First-principles data

When hexagonal NdPO4 is calculated with r2SCAN, the average partial charge on neodymium by Bader partitioning is 2.36 e, the average partial charge on phosphorus by Bader partitioning is 3.88 e and the average partial charge on oxygen by Bader partitioning is -1.56 e.